Calculated properties

phi-AgIn$_{2}$ (I4/mcm) by r2SCAN+rVV10 (remark: doubtful) -> density of states within about 0.4 eV of the Fermi level 0.339 states/eV per atom
orthorhombic Ba3 O1 Sn1 (Imma) by r2SCAN+rVV10 (remark: has imaginary modes; without LO-TO splitting) -> highest zone-center phonon frequency 300 cm⁻¹